hexagonal lanthanum sesquioxide, Ge_La defect; HSE06 (remark: shallow levels aren't counted); highest stable charge state: 1 e; minimum stable charge: -3 e
4H-carborundum, Al_Si–O_i pair; HSE06 (remark: shallow levels aren't counted); highest stable charge state: 1 e; minimum stable charge: -3 e
beta-gallium sesquioxide [C2/m], In_Ga–Vac_O pair; HSE06 (remark: shallow levels aren't counted); highest stable charge state: 2 e; minimum stable charge: 0 e
monoclinic hafnium(IV) oxide [P21/c], Ca_Hf–Li_i pair; HSE06 (remark: the host may rearrange around Ca_Hf–Li_i(+1); shallow levels aren't counted); highest stable charge state: 1 e